DFT results

Crystal & Space group & Theory & Cell volume V (24 atoms) [Å³] \\
\hline
Ca$_{3}$IrNiO$_{7}$ & #107 & PBE+U & 299.8 \\